Calculations on HoWO4Cl (space group C2/m) with r²SCAN yield a rms displacement along one axis at 0 K (Ho) of 0.032 Å, a rms displacement along one axis at 0 K (W) of 0.030 Å, a rms displacement along one axis at 0 K (O) of 0.064 Å and a rms displacement along one axis at 0 K (Cl) of 0.061 Å. Calculations on BaLa2Se4 (space group I-42d) with r²SCAN+rVV10 yield a rms displacement along one axis at 0 K (Ba) of 0.037 Å, a rms displacement along one axis at 0 K (La) of 0.037 Å and a rms displacement along one axis at 0 K (Se) of 0.043 Å. Calculations on CaBe2As2 (space group P-3m1) with r²SCAN yield a rms displacement along one axis at 0 K (Ca) of 0.050 Å, a rms displacement along one axis at 0 K (Be) of 0.072 Å and a rms displacement along one axis at 0 K (As) of 0.039 Å. Calculations on NiAs-type TiAs (space group P63/mmc) with r²SCAN yield a rms displacement along one axis at 0 K (Ti) of 0.043 Å and a rms displacement along one axis at 0 K (As) of 0.037 Å. With r²SCAN, we obtain for Mn2TiS4 (space group Cm) a rms displacement along one axis at 0 K (Mn) of 0.051 Å, a rms displacement along one axis at 0 K (Ti) of 0.050 Å and a rms displacement along one axis at 0 K (S) of 0.051 Å. With r²SCAN+U, we obtain for LiGaV4O8 (space group I-4) a rms displacement along one axis at 0 K (Li) of 0.078 Å, a rms displacement along one axis at 0 K (Ga) of 0.036 Å, a rms displacement along one axis at 0 K (V) of 0.038 Å and a rms displacement along one axis at 0 K (O) of 0.051 Å. Calculations on Ba2CaCu3F14 (space group C2/c) with r²SCAN yield a rms displacement along one axis at 0 K (Ba) of 0.040 Å, a rms displacement along one axis at 0 K (Ca) of 0.049 Å, a rms displacement along one axis at 0 K (Cu) of 0.039 Å and a rms displacement along one axis at 0 K (F) of 0.065 Å. With r²SCAN, we obtain for BaY2PtO5 (space group P4/mbm) a rms displacement along one axis at 0 K (Ba) of 0.037 Å, a rms displacement along one axis at 0 K (Y) of 0.035 Å, a rms displacement along one axis at 0 K (Pt) of 0.027 Å and a rms displacement along one axis at 0 K (O) of 0.060 Å. With r²SCAN, we obtain for SrZnOS (space group Cmc21) a rms displacement along one axis at 0 K (Sr) of 0.043 Å, a rms displacement along one axis at 0 K (Zn) of 0.045 Å, a rms displacement along one axis at 0 K (O) of 0.058 Å and a rms displacement along one axis at 0 K (S) of 0.052 Å. With r²SCAN, we obtain for Sc3SiSe2 (space group C2/c) a rms displacement along one axis at 0 K (Sc) of 0.047 Å, a rms displacement along one axis at 0 K (Si) of 0.048 Å and a rms displacement along one axis at 0 K (Se) of 0.040 Å. With r²SCAN+U, we obtain for FeAs2O6 (space group C2/m) a rms displacement along one axis at 0 K (Fe) of 0.042 Å, a rms displacement along one axis at 0 K (As) of 0.032 Å and a rms displacement along one axis at 0 K (O) of 0.050 Å. Calculations on anti-NiAs-type RhB with r²SCAN yield a rms displacement along one axis at 0 K (Rh) of 0.032 Å and a rms displacement along one axis at 0 K (B) of 0.060 Å. Calculations on FeCrO3 (space group R-3) with r²SCAN+U yield a rms displacement along one axis at 0 K (Fe) of 0.038 Å, a rms displacement along one axis at 0 K (Cr) of 0.035 Å and a rms displacement along one axis at 0 K (O) of 0.051 Å. Calculations on Ag4P2S7 (space group C2/c) with r²SCAN yield a rms displacement along one axis at 0 K (Ag) of 0.057 Å, a rms displacement along one axis at 0 K (P) of 0.048 Å and a rms displacement along one axis at 0 K (S) of 0.056 Å. Calculations on BaMg3(P2O7)2 (space group P21/c) with r²SCAN yield a rms displacement along one axis at 0 K (Ba) of 0.037 Å, a rms displacement along one axis at 0 K (Mg) of 0.052 Å, a rms displacement along one axis at 0 K (P) of 0.040 Å and a rms displacement along one axis at 0 K (O) of 0.056 Å. With r²SCAN+rVV10, we obtain for rhombohedral Sb2Se3 (space group R-3m) a rms displacement along one axis at 0 K (Sb) of 0.045 Å and a rms displacement along one axis at 0 K (Se) of 0.047 Å. Calculations on Mn2GaCr3Se8 (space group R-3m) with r²SCAN yield a rms displacement along one axis at 0 K (Mn) of 0.047 Å, a rms displacement along one axis at 0 K (Ga) of 0.047 Å, a rms displacement along one axis at 0 K (Cr) of 0.042 Å and a rms displacement along one axis at 0 K (Se) of 0.041 Å. Calculations on RbCa(CO3)F (space group P-62m) with r²SCAN yield a rms displacement along one axis at 0 K (Rb) of 0.052 Å, a rms displacement along one axis at 0 K (Ca) of 0.047 Å, a rms displacement along one axis at 0 K (C) of 0.056 Å, a rms displacement along one axis at 0 K (O) of 0.073 Å and a rms displacement along one axis at 0 K (F) of 0.082 Å. Calculations on A15 Mo3Ge (space group Pm-3n) with r²SCAN yield a rms displacement along one axis at 0 K (Mo) of 0.031 Å and a rms displacement along one axis at 0 K (Ge) of 0.036 Å. Calculations on Mg3(BO3)F3 (space group P63/m) with r²SCAN yield a rms displacement along one axis at 0 K (Mg) of 0.049 Å, a rms displacement along one axis at 0 K (B) of 0.050 Å, a rms displacement along one axis at 0 K (O) of 0.053 Å and a rms displacement along one axis at 0 K (F) of 0.057 Å. With r²SCAN, we obtain for ScCuSi (space group P-62m) a rms displacement along one axis at 0 K (Sc) of 0.043 Å, a rms displacement along one axis at 0 K (Cu) of 0.044 Å and a rms displacement along one axis at 0 K (Si) of 0.047 Å. Calculations on ordered CrSe0.5S1.5 (space group P3m1) with r²SCAN+rVV10 yield a rms displacement along one axis at 0 K (Cr) of 0.040 Å, a rms displacement along one axis at 0 K (Se) of 0.040 Å and a rms displacement along one axis at 0 K (S) of 0.048 Å. With r²SCAN, we obtain for α-MgH2 (space group P42/mnm) a rms displacement along one axis at 0 K (Mg) of 0.059 Å and a rms displacement along one axis at 0 K (H) of 0.139 Å. Calculations on ordered Mg0.5Zn0.5S (space group P3m1) with r²SCAN yield a rms displacement along one axis at 0 K (Mg) of 0.059 Å, a rms displacement along one axis at 0 K (Zn) of 0.049 Å and a rms displacement along one axis at 0 K (S) of 0.052 Å. With r²SCAN+rVV10, we obtain for chalcopyrite ZnSnAs2 (space group I-42d) a rms displacement along one axis at 0 K (Zn) of 0.048 Å, a rms displacement along one axis at 0 K (Sn) of 0.038 Å and a rms displacement along one axis at 0 K (As) of 0.042 Å. With r²SCAN, we obtain for alpha-Zr a rms displacement along one axis at 0 K (Zr) of 0.040 Å. Calculations on CsCl-type LaTl (space group Pm-3m) with r²SCAN yield a rms displacement along one axis at 0 K (La) of 0.044 Å and a rms displacement along one axis at 0 K (Tl) of 0.044 Å. Calculations on LiAsF6 (space group R-3) with r²SCAN yield a rms displacement along one axis at 0 K (Li) of 0.094 Å, a rms displacement along one axis at 0 K (As) of 0.039 Å and a rms displacement along one axis at 0 K (F) of 0.065 Å. Calculations on Sc6IrO12 (space group R-3) with r²SCAN yield a rms displacement along one axis at 0 K (Sc) of 0.042 Å, a rms displacement along one axis at 0 K (Ir) of 0.025 Å and a rms displacement along one axis at 0 K (O) of 0.055 Å. Calculations on Hg2BeTe3 (space group Cmc21) with r²SCAN+rVV10 yield a rms displacement along one axis at 0 K (Hg) of 0.046 Å, a rms displacement along one axis at 0 K (Be) of 0.073 Å and a rms displacement along one axis at 0 K (Te) of 0.041 Å. Calculations on TlCuHfSe3 (space group Cmcm) with r²SCAN yield a rms displacement along one axis at 0 K (Tl) of 0.049 Å, a rms displacement along one axis at 0 K (Cu) of 0.053 Å, a rms displacement along one axis at 0 K (Hf) of 0.036 Å and a rms displacement along one axis at 0 K (Se) of 0.042 Å.